Calculated properties

## Sc2O3 (scandium sesquioxide), interstitial hydrogen (H_i) diffusion, bixbyite, 1+ charge state
RPA+ on HSE06's orbitals results
remark: this method missed its lab check
migration energy for three-dimensional diffusion: 1.01 eV

## cubic CuCl(110) with a tetragonal Si3Ge(112) [diamond structure (110)] overlayer
r2SCAN+rVV10 results
reversible work per unit area to separate the interface into two free surfaces: 1.25 J m-2
minimum atom–atom separation across the interface: 2.20 Å